DFT results

Crystal & Space group & Functional & Remark & Surface energy per unit area [J/m2] \\
\hline
Co3 Ni4 Pt1(001) surface & P4/mmm, #123 & DFT (r2SCAN) & - & 2.25 \\
Cd2 Sb2 Sr1(201) surface & Pnma, #62 & r2SCAN+rVV10 & perhaps lowered by a distortion & 0.58 \\